Q: What does r2SCAN+rVV10 give for Ba2Ag2C3S3 [No. 166]?
A: The net moment per formula unit is 0.00 μB.